Calculated properties

At the PBEsol level, Lu<sub>3</sub>Si<sub>5</sub>-contacted silicon at a doping level of 3×10²⁰/cm³ shows an ideal work of separation of 2.77 J/m^2 and an energy depth of E<sub>F</sub> within the slab's own electronic bands of 0.017 eV.

At the RPBE+D3 level, MgZn<sub>2</sub>O<sub>3</sub> (space group I-4m2, no. 119) (+3% uniaxial strain along [001]) shows a volume per atom of 12.5 A^3/atom.

At the r2SCAN+D4 level, Ga<sub>3</sub>AsO<sub>6</sub> (space group P-3, no. 147) shows a lowest optical phonon frequency at Γ of 18 cm^-1, an ω<sub>max</sub>(Γ) with LO–TO splitting of 782 cm^-1 and a minimum eigenvalue of the static dielectric tensor of 7.57.

According to HSE06, LiOH (space group P4mm) has a computed band-gap energy of 4.91 eV.

At the r2SCAN+rVV10 level, beryllium iodide (BeI<sub>2</sub>) (space group I-42d, no. 122) (no spin) shows a calculated density of 4.54 g/cm³ and a cohesive energy (E<sub>coh</sub>) of 2.91 eV atom⁻¹. As measured, BeI2 (orthorhombic, Ibam) has a density of 4.325 g/cm³ (298 K). As measured, BeI2 (phase not stated) has a cohesive energy of 2.52 eV per atom (heats of formation).

At the r2SCAN level, Th<sub>2</sub>CH<sub>3</sub> (space group R-3m, no. 166) shows a formation energy per atom of -0.52 eV atom⁻¹.

At the r2SCAN level, ZrAgZnC<sub>2</sub> (space group I-4m2, no. 119) (at 3 GPa) shows a volume per atom of 18.4 A^3/atom.

According to r2SCAN, Y<sub>2</sub>MgAl<sub>3</sub> (space group R-3m, no. 166) has a formation energy per atom of -0.45 eV atom⁻¹.

At the RPBE level, yuanjiangite (AuSn) shows a lowest optical phonon frequency at Γ (imaginary shown as negative) of 51.07 cm^-1.

At the PBEsol level, Li2CeBr2Cl4 (space group C2/m) shows a PBEsol E<sub>g</sub> of the non-f bands at the Hubbard-I valence of 0.0 eV.

At the PBEsol level, LaGa2 (space group P6/mmm) shows a DOS within ~0.2 eV of E<sub>F</sub> of 0.560 states/eV per atom, an average Fermi velocity of 4.504 10⁵ m/s, a directionally averaged bare plasma frequency of 3.903 eV, a Drude plasma frequency for light polarized in the basal plane of 4.147 eV, an unscreened plasma frequency along c of 3.363 eV and a ρ × λ (directional average) of 16.88 10⁻¹⁶ Ω m².

According to r2SCAN, LaBe<sub>2</sub>H<sub>7</sub> (space group R-3, no. 148) has a formation energy per atom of -0.30 eV atom⁻¹.